Calculated properties

| compound | space group | method | remark | calculated Eg [eV] |
|---|---|---|---|---|
| Pr₂Ti₃O₈Cl₂ | Pbcn | HSE06 | 4f levels left out | 4.7 |
| V₈Ir | I4/mmm | rev-vdW-DF2 | - | 0.0 |
| monoclinic lutetium nickelate | - | r²SCAN+U | - | 0.5 |
| Ra3SrO4 | Cmmm | HISS+SOC | - | 3.2 |